First-principles data

With r2SCAN+DMFT at 600 K with J = 0.3 eV and a fixed double counting, paramagnetic, with an assumed rate for phonons, we obtain for Fe3Ni5 intermetallic [#65] (j: 0.3, double counting: fixed, bands: r2scan, kelvin: 600) (remark: with mostly assumed scattering) a DMFT-calculated dc resistivity in the PM phase at 600 K of 38 uOhm cm.